First-principles data

DFT (PBEsol) gives delafossite CuAlO2 in R-3m a unit cell volume (hexagonal axes) of 120.3 Å³ and a number of formula units Z of 3. DFT (PBEsol) gives HfZrV₂Ge₂ in I4mm a cell volume V of 195.2 Å³ and a number of formula units Z of 2. DFT (PBE) gives MgZnGe₄O₁₀ in Amm2 a cell volume of 355.4 Å³, a number of formula units Z of 2 and a volume per atom of 11.10 Å³. HISS gives SrRh₂SiGe in P4/nmm a volume of the unit cell (10 atoms) of 176.8 Å³. DFT (r2SCAN) gives Sc₅FeZn₄ in P4/mmm a volume of the unit cell of 181.2 Å³ and a number of atoms in the cell of 10. r2SCAN+D3(BJ)-ATM gives In2TeS in R3m a volume of the unit cell (hexagonal axes, 12 atoms) of 316.7 Å³ and a volume per atom of 26.39 Å³. DFT (r2SCAN) predicts that V3Mo2Ru in Cmmm has a cell volume V of 335.1 Å³, a number of formula units Z of 4 and a volume per atom of 13.96 Å³. DFT (PBEsol) predicts that KYSn₂O₆ in Amm2 has a unit cell volume of 263.4 Å³, a number of atoms in the cell of 20 and a volume per atom of 13.17 Å³. DFT (PBEsol) predicts that δ-titanium(III) nitride has a conventional cell volume (Z = 4) of 74.31 Å³. r2SCAN+U gives AgCoCrF6 in P-31c a cell volume (Z = 2) of 248.0 Å³. PET-MAD-S 1.6 (machine-learned potential) gives GeSc₂Se₂Te₂ in R3m a unit cell volume (hexagonal axes, Z = 3) of 613.1 Å³. DFT (r2SCAN) gives Cs₂Rb₂Ge₄Nb₂O₁₅ in C2 a unit cell volume of 869.0 Å³, a number of formula units Z of 2 and a volume per atom of 17.38 Å³. DFT (PBE) gives Ti3O4 in I-43d a unit cell volume of 259.0 Å³ and a number of atoms in the cell of 28. DFT-LDA gives CaY₂Cu in P4/mmm a volume of the unit cell of 106.2 Å³ and a number of formula units Z of 1. r2SCAN+rVV10 gives Tl₃VSe₄ in I4̄3m a cell volume of 461.6 Å³ and a number of formula units Z of 2. DFT (PBEsol) predicts that Ru₂GeSi in Pmn2₁ has a unit cell volume of 111.2 Å³ and a number of formula units Z of 2.